Calculated properties

| formula | symmetry | functional | formation energy from the elements [eV/atom] |
|---|---|---|---|
| tetragonal MgSn2ZnSe4 | P-42m | DFT-PBEsol | -0.46 |